CoTaO₄ in P2/c by DFT-HSE06 => computed band gap 3.22 eV
Ga₄TiO₈ in C2/m, Ni atom occupying a Ga lattice site, Wyckoff site 4i, x = 0.24, y = 0, z = 0.64 by r2SCAN with HSE06 band edges (remark: further charges may be stable) => transition level above valence band (+1/0) 1.71 eV, transition level below conduction band (+1/0) 2.55 eV, transition level above valence band (0/-1) 2.04 eV, transition level below conduction band (0/-1) 2.22 eV
(0 1 0) Li₂TaO₃ surface in C2/m, 13.2 Å thick film by DFT-PBEsol => surface ionization energy 3.51 eV
CuIn₅Te₈ in P4̄2m by r2SCAN+rVV10 => rms displacement at 298 K (Cu, c) 0.146 Å, rms displacement at 298 K (Cu, perpendicular to c) 0.161 Å, rms displacement at 298 K (In, c) 0.129 Å, rms displacement at 298 K (In, perpendicular to c) 0.129 Å, rms displacement at 298 K (Te, c) 0.121 Å, rms displacement at 298 K (Te, perpendicular to c) 0.129 Å
Sc₈CoAu₂ in C2/m by DFT-r2SCAN => site moments (Co) 1.25 μB
Ni₅Pt₂Sb in Fmmm by r2SCAN + SOC => magnetic anisotropy field 42 T, magnetic hardness parameter 8.13, spin magnetisation 0.32 T
Au₅InP in P4/mmm by AM05 => density of states within about 0.2 eV of the Fermi level 0.339 states/eV per atom
CH10BN3 in I41/amd by r2SCAN+rVV10 => mean electron mass 4.00 electron masses
HfO₂ in Pca2₁ by DFT-r2SCAN => electronic permittivity 4.70, ionic permittivity 17.0, refractive index 2.17, birefringence 0.052, reflectance below the gap 0.136, electronic polarisability 4.40 Å³ per formula unit [measured: HfO2 (phase not stated): electronic permittivity = 4 (from refractive index squared), refractive index = 2.08 (at 480 nm)]
Pb₂CdBr₆ in P3̄ by r2SCAN+rVV10 => hole mass (in the ab plane) 2.0 m_e, hole mass (along c) 2.5 m_e
HfGeI₆ in R3 by DFT-r2SCAN => bulk modulus 9 GPa
(0 1 1) Ta₂NbPd₃ surface in Pmma by DFT-r2SCAN => work function 4.63 eV
RbY(SeO₃)₂ in Pnma by DFT-r2SCAN => mean phonon frequency (Rb) 88 cm-1, mean phonon frequency (Y) 183 cm-1, mean phonon frequency (Se) 252 cm-1, mean phonon frequency (O) 410 cm-1
LaTaN₂O in Pmc2₁ by DFT-PBEsol => lowest optical phonon at the zone centre (negative if imaginary) 74.92 cm⁻¹, mean electronic relative permittivity 9.801, mean lattice thermal conductivity at 300 K 4.951 W/(m K), mean lattice thermal conductivity at 300 K with a single isotope of each element 4.953 W/(m K), long-wavelength refractive index (mean over directions) 3.131
Mo₂VReTe₈ in Imm2, neutral Te vacancy (site 2 of 4), supercell of 24 atoms by DFT-r2SCAN (remark: doubtful: the moment doesn't fit the electron count, so bands are partly filled on this k-mesh) => computed gap between filled and empty levels 0.000 eV
perovskite SrHfS₃, N atom occupying a S lattice site, direct coordinates 0.48 0.25 0.59, Wyckoff symbol 4c by r2SCAN with HSE06 band edges => transition level above valence band (+3/-1) 0.41 eV, transition level below conduction band (+3/-1) 1.91 eV